Computed values

HSE predicts that Sn4ZnMg7 (P-43m) has a lowest ω_opt(Γ) (< 0 if imaginary) of 46.01 cm⁻¹.
HSE predicts that A15 trivanadium silicide (Pm-3n) (-2% [110] uniaxial strain) has a lowest ω_opt(Γ) (< 0 if imaginary) of -88.96 cm⁻¹.
SevenNet-l3i5 (machine-learned potential) predicts that Zn3CuMgO5 (Imm2) has a lowest ω_opt(Γ) (< 0 if imaginary) of 76.07 cm⁻¹.
r²SCAN predicts that Ga5N3As2 (R3m) (under 2.5 GPa pressure) has a lowest ω_opt(Γ) (< 0 if imaginary) of 48.40 cm⁻¹.